* rhombohedral InKS2 (space group R3m): DFT-PBEsol CP(T = 300 K) 95.88 J/(mol K), absolute entropy at 298.15 K 134.56 J/(mol K), directionally averaged long-wavelength refractive index 2.369, linear birefringence (e-ray index minus o-ray index) -0.342
* orthorhombic Ga4S4SeTe (space group Imm2): DFT (r2SCAN) CP(T = 300 K) 227.2 J/(mol K), absolute entropy at 298.15 K 322.8 J/(mol K)